| formula | space group | system | method | result |
|---|---|---|---|---|
| wurtzite ZnO | P63mc | F on O's site next to In on Zn's site | r²SCAN | lowest obtained energy ΔE_min at 3.23 Å defect spacing and charge +2, measured from the closest-pair configuration -0.28 eV; lowest obtained energy ΔE_min at 3.79 Å defect spacing and charge +2, measured from the closest-pair configuration -0.35 eV; lowest obtained energy ΔE_min at 4.57 Å defect spacing and charge +2, measured from the closest-pair configuration -0.39 eV |
| cubic BN | - | defect pair of a silicon substitutional on boron and a boron vacancy defect (Si_B–Vac_B) | r²SCAN | lowest obtained energy ΔE_min at 3.61 Å defect spacing and charge -2, measured from the closest-pair configuration 0.80 eV |
| m-ZrO2 | - | defect pair of a strontium substitutional on zirconium and a tantalum substitutional on zirconium (Sr_Zr–Ta_Zr) | r²SCAN | lowest obtained energy ΔE_min at 4.56 Å defect spacing and charge -1, measured from the closest-pair configuration 0.26 eV |
| α-CaF2 | - | defect pair of a sodium substitutional on calcium and an oxygen substitutional on fluorine (Na_Ca–O_F) | r²SCAN | lowest obtained energy ΔE_min at 4.51 Å defect spacing and charge -2, measured from the closest-pair configuration -0.53 eV |